Calculated properties

Formula; Space group; Case; Theory; Remark; Result
orthorhombic Mn2MgSe2Te; Imm2, #44; -; PET-OMat-S (machine-learned potential); not the ground state; min. optical phonon freq. at Γ (imag. as negative) 50.48 cm^-1
tetragonal CrMnY4Mg2B2; I4/mmm, #139; -; GGA-PBEsol; doubtful: the average over energy may be far from the value at the Fermi level itself, and can even change the other way; N(E) within ~0.4 eV of E_F 0.761 states/eV per atom
ScRh2Pt; P4/mmm; -; r²SCAN; metallic, and in good metals electrons carry most of the heat; "electronic thermal conductivity κ_e at 300 K estimated using the Wiedemann-Franz law 64 W/(m K); B/G 1.97; longitudinal sound velocity 5.37 km/s; sound velocity v_T (shear mode) 2.95 km/s; Debye-averaged speed of sound 3.29 km/s; Debye temperature 397 K; minimum lattice thermal conductivity 1.0 W/(m K)"
tetragonal RuSnSbO6; P4_2nm, #102; at 600 kelvin; r²SCAN; -; "phononic part of the thermal conductivity for heat flow along the crystallographic a axis 13 W/(m K); κ_lat (b axis) 13 W/(m K); lattice thermal conductivity along the c axis 17 W/(m K)"
orthorhombic Nb2Cs5S4Cl9; Immm, #71; Se substituting for Cl, crystallographic site 8l, atomic coordinates 0, 0.25, 0.13; r2SCAN+rVV10 with HSE06 band edges; further charges may be stable; "unpaired-spin count for q = 0 1; unpaired-spin count for q = -1 0.00"
monoclinic AgCuCa4; C2/c, #15; -; r²SCAN; -; "Cu 3d PDOS per atom integrated over occupied states 9.9; occupied Cu 3d band center relative to the Fermi level -2.97 eV; Ag 4d PDOS per atom integrated over occupied states 9.9; occupied Ag 4d band center relative to the Fermi level -5.11 eV"
tetragonal CdGeAs2 (101) covered by cubic InAs (110); -; -; r2SCAN+rVV10; -; "interface separation energy 0.663 J m⁻²; shortest nearest-neighbor distance across the interface 2.57 angstrom; interface dipole Δ -0.0978 eV"
cubic Ir7Dy4Ge6; Im-3m, #229; -; r²SCAN; -; "reflectivity (450 nm) 50 %; reflectivity (550 nm) 52 %; reflectivity (633 nm) 48 %; reflectivity (650 nm) 47 %"
TaIr3 contact to AlN (0001); -; -; r2SCAN with HSE06 band edges; this method failed its lab check; "barrier height Φ_Bn 3.39 eV; barrier height Φ_Bp 2.22 eV"
rhombohedral FeMnBiSrO6; R3, #146; -; Boltzmann equation in r2SCAN+U; -; "wave-like tunneling fraction of the lattice thermal conductivity at 300 K from the Boltzmann transport equation with r2SCAN+U 18.17 %; average frequency-normalised phonon broadening at 300 K from r2SCAN+U Boltzmann transport calculations 4.32 %"
tetragonal Ag3Mg5(411) surface; I4/mcm, #140; -; r²SCAN; -; surface energy 0.94 J m⁻²
trigonal VWNb2C4; P3m1, #156; -; r²SCAN; doubtful; "ab-plane electron-phonon resistivity at 300 K 77.48 μΩ-cm; phonon contribution to the c-axis resistivity at 300 K 388.0 μΩ-cm; total EPC strength λ 1.927; electron mean free path at 300 K 1.151 nm"